Q: What does MACE-MPA-0 (machine-learned potential) give for CdScSbS (space group R3m, No. 160)?
A: The unit cell volume (hexagonal axes, Z = 3) is 371.4 Å³.